Calculated properties

compound & space group & method & result \\
\hline
MnNi$_{2}$As & Fm$\bar{3}$m, no. 225 & r2SCAN & volume of the conventional unit cell (Z = 4) 196.3 Å³; volume per atom 12.27 Å³ \\
Sr$_{3}$Zr$_{2}$NbO$_{9}$ & P$\bar{3}$m1, no. 164 & PBE & unit-cell volume (15 atoms) 212.1 Å³ \\